Calculated properties

We ran r2SCAN+rVV10 on Cd2Si7P7Te2 in P-3, no. 147 and found that its total magnetic moment is 0.00 μB per formula unit.
When LuWSe2Br3 in P3 is calculated with r2SCAN+rVV10, the total magnetic moment is 0.00 μB per formula unit.
When NaBa11Nd6Zn36 in Imm2, no. 44 is calculated with r2SCAN (remark: 4f moments left out), the total magnetic moment is 0.00 μB per formula unit.
We ran r2SCAN on In2Ge2O7 in Fd-3m and found that its total magnetic moment is 0.00 μB per formula unit.
When CrCo2Sn in Fm-3m, no. 225 is calculated with HLE17 (remark: another spin order may be lower), the total magnetic moment is 4.68 μB per formula unit.
We ran r2SCAN+rVV10 on Rb3TlCl4 in P4/mmm, no. 123 and found that its total magnetic moment is 0.00 μB per formula unit.
When Ti2Cu3Ga in P4/mmm is calculated with revTPSS (remark: another spin order may be lower), the total magnetic moment is 1.18 μB per formula unit.
We ran r2SCAN+rVV10 on Sc(AsF6)F2 in C2/m, no. 12 and found that its total magnetic moment is 0.00 μB per formula unit.